Calculated properties

formula  space group  system  method  remark  result
sphalerite ZnTe  -  Crᵢ  DD-RSH-CAM  -  zero-phonon line (ZPL) for electron capture at q = +2 2.34 eV; Franck-Condon shift d_FC for capture of an electron by a center of charge +2 0.25 eV; average phonon energy for electron capture in charge state +2 19 meV; emission peak energy for radiative electron capture in charge state +2 2.09 eV
BaCa2SbAs  P4mm  -  r²SCAN+rVV10 and r²SCAN  -  phonon frequency ω of the mode with the highest Raman intensity 51 cm^-1; strongest Raman peak area as % of total spectral area 39; Raman scattering efficiency S of the strongest mode 890 ×10⁻⁹ per cm per sr; Raman efficiency summed over all modes 2300 ×10⁻⁹ per cm per sr; isotropic average of the electronic dielectric tensor 6.21
PdCo₅  P3̄m1  under 10 GPa pressure  WC  -  N(E) within ~0.2 eV of E_F 1.085 states/eV per atom; spin polarization near the Fermi level -69.95 %; largest local magnetic moment (spin contribution) 1.735 μ_B
Fm-3m TiN(100) on Pmc21 AlGaN2(010) [wurtzite (10-10)], fit 2  -  -  r²SCAN+rVV10  this method failed a lab check: work of separation  work of separation per unit area 1.50 J/m^2
BiRuF7  Pnnm  -  r²SCAN+rVV10  -  calculated bandgap energy 1.00 eV
Pd₂CuSe₄  Fd3̄m  -  r²SCAN  -  nearest-neighbour bond length d(Cu–Se) 2.41 angstrom; nearest-neighbour bond length d(Pd–Se) 2.54 angstrom
OsCoCe  Imma  -  r²SCAN  -  absolute local spin moment on Ce including SOC 0.55 μ_B; absolute local spin moment on Co including SOC 1.48 μ_B; absolute local spin moment on Os including SOC 0.19 μ_B; total spin moment (SOC included) 0.80 μB per formula unit
BiPd₆Hf  P4/mmm  -  r²SCAN  -  plasma frequency 3.12 eV; Fermi-surface rms average of v_F 4.13 ×10⁵ m/s; ρ·λ 22.9 ×10⁻¹⁶ Ω m²; ħω_p,min 2.60 eV; ω_p,max 3.35 eV; product of bulk resistivity and mean free path (ρ_0λ) along the optimal axis 19.6 ×10⁻¹⁶ Ω m²
LaAlSn  P3m1  -  r²SCAN  -  heat of formation -0.69 eV atom⁻¹
FeCr₃Zr₂  Amm2  -  r²SCAN  -  modulus of elasticity in shear 48.7 GPa; elastic modulus (E) 123 GPa; Poisson's ratio 0.26; theoretical density 6.76 g/cm³; bulk modulus 85.2 GPa; universal anisotropy index A^U 0.31
C₁₄H₁₂MnN₂O₆  P2₁/c  -  r²SCAN+rVV10  -  bulk modulus K 24 GPa
CaMnAl4SiO3(PO4)3(OH)5  C2/m  -  r²SCAN+U  -  modulus of elasticity in shear 68.6 GPa; elastic modulus (E) 170 GPa; Poisson's ratio 0.24; theoretical density 3.27 g/cm³; bulk modulus 109 GPa; universal anisotropy index A^U 0.27